* fluorite-type manganese(II) fluoride: r²SCAN+U volume of the unit cell 138.5 Å³, number of atoms in the cell 12, volume per atom 11.54 Å³